r²SCAN run on rhombohedral Bi₆SeO₁₂ (R3̄) finished: heat capacity at constant volume (50 K) = 106 J/(mol K), heat capacity at constant volume (100 K) = 209 J/(mol K), heat capacity at constant volume (200 K) = 336 J/(mol K), heat capacity at constant volume (298 K) = 395 J/(mol K), heat capacity at constant volume (600 K) = 450 J/(mol K), heat capacity at constant volume (1000 K) = 466 J/(mol K)
r²SCAN+U run on orthorhombic RhFeZnO₄ (Imma) finished: heat capacity at constant volume (50 K) = 15.4 J/(mol K), heat capacity at constant volume (100 K) = 48.3 J/(mol K), heat capacity at constant volume (200 K) = 102.2 J/(mol K), heat capacity at constant volume (298 K) = 132.3 J/(mol K), heat capacity at constant volume (600 K) = 161.7 J/(mol K), heat capacity at constant volume (1000 K) = 170.1 J/(mol K)